Simulation summary

Within r2SCAN+rVV10, tetragonal CuCd2GaTe4 (space group I-42m, No. 121) (calculated at 300 K) is found to have a lattice thermal conductivity within one 100 nm grain (a) of 2.5 W/(m K), a lattice thermal conductivity within one 100 nm grain (b) of 2.5 W/(m K) and a lattice thermal conductivity within one 100 nm grain (c) of 1.9 W/(m K). CuPt-ordered In0.5Ga0.5As (calculated at 300 K) was studied in r2SCAN+rVV10, where its lattice thermal conductivity within one 100 nm grain (a) equals 9.3 W/(m K), its lattice thermal conductivity within one 100 nm grain (b) equals 9.3 W/(m K) and its lattice thermal conductivity within one 100 nm grain (c) equals 6.9 W/(m K). trigonal BiNiIO6 (space group P-31c, No. 163) (calculated at 600 K) was studied in r2SCAN, where its lattice thermal conductivity within one 100 nm grain (a) equals 2.3 W/(m K), its lattice thermal conductivity within one 100 nm grain (b) equals 2.3 W/(m K) and its lattice thermal conductivity within one 100 nm grain (c) equals 2.0 W/(m K). Mn3B7O13F boracite (calculated at 600 K) was studied in r2SCAN+U, where its lattice thermal conductivity within one 100 nm grain (a) equals 3.5 W/(m K), its lattice thermal conductivity within one 100 nm grain (b) equals 3.5 W/(m K) and its lattice thermal conductivity within one 100 nm grain (c) equals 3.7 W/(m K). orthorhombic LaYTe3 (space group Cmcm, No. 63) (calculated at 600 K) was studied in r2SCAN+rVV10, where its lattice thermal conductivity within one 100 nm grain (a) equals 0.82 W/(m K), its lattice thermal conductivity within one 100 nm grain (b) equals 0.45 W/(m K) and its lattice thermal conductivity within one 100 nm grain (c) equals 0.65 W/(m K). V2O3F (space group Imma) (at 600 K) was studied in r2SCAN+U, where its lattice thermal conductivity within one 100 nm grain (a) equals 8.7 W/(m K), its lattice thermal conductivity within one 100 nm grain (b) equals 6.0 W/(m K) and its lattice thermal conductivity within one 100 nm grain (c) equals 3.3 W/(m K). rhombohedral ZnPdF6 (space group R-3, No. 148) (calculated at 300 K) was studied in r2SCAN, where its lattice thermal conductivity within one 100 nm grain (a) equals 4.6 W/(m K), its lattice thermal conductivity within one 100 nm grain (b) equals 4.6 W/(m K) and its lattice thermal conductivity within one 100 nm grain (c) equals 6.5 W/(m K). ZnIn2Se2S2 (space group C2) (at 600 K) was studied in r2SCAN+rVV10, where its lattice thermal conductivity within one 100 nm grain (a) equals 2.0 W/(m K), its lattice thermal conductivity within one 100 nm grain (b) equals 1.8 W/(m K) and its lattice thermal conductivity within one 100 nm grain (c) equals 1.8 W/(m K). monoclinic K2LiVO4 (space group C2/m, No. 12) (calculated at 300 K) was studied in r2SCAN, where its lattice thermal conductivity within one 100 nm grain (b) equals 1.0 W/(m K). monoclinic BaLa2IrO6(O2) (space group P2/m, No. 10) (calculated at 300 K) was studied in r2SCAN, where its lattice thermal conductivity within one 100 nm grain (a) equals 2.4 W/(m K), its lattice thermal conductivity within one 100 nm grain (b) equals 3.1 W/(m K) and its lattice thermal conductivity within one 100 nm grain (c) equals 1.9 W/(m K). Within r2SCAN, orthorhombic CaRuO4 (space group Pbcn, No. 60) (calculated at 600 K) is found to have a lattice thermal conductivity within one 100 nm grain (a) of 1.3 W/(m K), a lattice thermal conductivity within one 100 nm grain (b) of 1.2 W/(m K) and a lattice thermal conductivity within one 100 nm grain (c) of 1.9 W/(m K). Within r2SCAN, PtAlCrO6 (space group P42nm) (at 600 K) (remark: metallic, and in good metals electrons carry most of the heat; the lattice part leaves out scattering by electrons, so may be too high) is found to have a lattice thermal conductivity within one 100 nm grain (a) of 7.5 W/(m K), a lattice thermal conductivity within one 100 nm grain (b) of 7.5 W/(m K) and a lattice thermal conductivity within one 100 nm grain (c) of 8.4 W/(m K). Within r2SCAN, Ho2O2(SO4) (space group C2/c) (at 600 K) is found to have a lattice thermal conductivity within one 100 nm grain (a) of 1.3 W/(m K), a lattice thermal conductivity within one 100 nm grain (b) of 2.6 W/(m K) and a lattice thermal conductivity within one 100 nm grain (c) of 2.3 W/(m K). Rb2Tl2PdO6 (space group C2/m) (at 300 K) was studied in r2SCAN, where its lattice thermal conductivity within one 100 nm grain (a) equals 2.6 W/(m K), its lattice thermal conductivity within one 100 nm grain (b) equals 2.3 W/(m K) and its lattice thermal conductivity within one 100 nm grain (c) equals 1.4 W/(m K). triclinic Mg2MnTaO6 (space group P1, No. 1) (calculated at 300 K) was studied in r2SCAN+U, where its lattice thermal conductivity within one 100 nm grain (a) equals 4.7 W/(m K), its lattice thermal conductivity within one 100 nm grain (b) equals 4.5 W/(m K) and its lattice thermal conductivity within one 100 nm grain (c) equals 4.8 W/(m K). hexagonal Ce3ZnAlS7 (space group P6_3, No. 173) (calculated at 300 K) was studied in r2SCAN, where its lattice thermal conductivity within one 100 nm grain (a) equals 1.0 W/(m K), its lattice thermal conductivity within one 100 nm grain (b) equals 1.0 W/(m K) and its lattice thermal conductivity within one 100 nm grain (c) equals 1.5 W/(m K). Within r2SCAN, tetragonal Cr5Ge3 (space group I4/mcm, No. 140) (calculated at 300 K) (remark: metallic, and in good metals electrons carry most of the heat; the lattice part leaves out scattering by electrons, so may be too high) is found to have a lattice thermal conductivity within one 100 nm grain (a) of 2.6 W/(m K), a lattice thermal conductivity within one 100 nm grain (b) of 2.6 W/(m K) and a lattice thermal conductivity within one 100 nm grain (c) of 1.9 W/(m K). Within r2SCAN, SrCa2WN4 (space group Pmn21) (at 600 K) is found to have a lattice thermal conductivity within one 100 nm grain (a) of 3.0 W/(m K), a lattice thermal conductivity within one 100 nm grain (b) of 1.8 W/(m K) and a lattice thermal conductivity within one 100 nm grain (c) of 3.0 W/(m K). Within r2SCAN+rVV10, tetragonal CaLa2Se4 (space group I-42d, No. 122) (calculated at 300 K) is found to have a lattice thermal conductivity within one 100 nm grain (a) of 1.2 W/(m K), a lattice thermal conductivity within one 100 nm grain (b) of 1.2 W/(m K) and a lattice thermal conductivity within one 100 nm grain (c) of 1.3 W/(m K). Within r2SCAN, hexagonal La3CrWO6S3 (space group P6_3/m, No. 176) (calculated at 300 K) is found to have a lattice thermal conductivity within one 100 nm grain (a) of 1.8 W/(m K), a lattice thermal conductivity within one 100 nm grain (b) of 1.8 W/(m K) and a lattice thermal conductivity within one 100 nm grain (c) of 4.1 W/(m K).